DFT results

Na2CdGe2Se6 (Cc), interstitial Ag | DFT-r2SCAN | volume that one added Ag atom takes up 13.0 Å³ | change of the cell's net moment with one Ag atom added 0.00 μB
Hg2CdTe2S (Cmc21), interstitial Ag | r²SCAN+rVV10 | volume that one added Ag atom takes up 15.4 Å³ | change of the cell's net moment with one Ag atom added 0.00 μB